Simulation summary

1. MnVCl6 (P1): r2SCAN+U+rVV10 energy above hull 0.0 meV/atom, density 2.85 g/cm³
2. K4CaZn3F12 (Im-3m): DFT-r2SCAN energy above hull 17 meV/atom, cohesive energy 4.07 eV/atom, density 3.64 g/cm³
3. wurtz-stannite Li2CdSnS4: DFT-r2SCAN energy above hull 0.0 meV/atom, cohesive energy 3.43 eV/atom, density 3.39 g/cm³, formation energy with spin-orbit coupling -1.013 eV/atom
4. C8N4S3 (P21/c): r2SCAN+rVV10 energy above hull 485 meV/atom, cohesive energy 5.53 eV/atom, density 1.79 g/cm³
5. BaSnF4 (P4/nmm): r2SCAN+rVV10 energy above hull 0.0 meV/atom, cohesive energy 4.93 eV/atom, density 5.49 g/cm³, formation energy with spin-orbit coupling -3.383 eV/atom [measured: density = 5.15 g/cm³ (tetragonal, X-ray density)]
6. MgZnPbAs2 (P3m1): DFT-r2SCAN energy above hull 7 meV/atom, cohesive energy 2.73 eV/atom, density 6.38 g/cm³, formation energy with spin-orbit coupling -0.344 eV/atom
7. HgMoCl6 (P-1): r2SCAN+U+rVV10 energy above hull 33 meV/atom, density 4.11 g/cm³, formation energy with spin-orbit coupling -0.916 eV/atom
8. Mg2Al2S5 (P-3m1): r2SCAN+rVV10 energy above hull 29 meV/atom, cohesive energy 4.39 eV/atom, density 2.44 g/cm³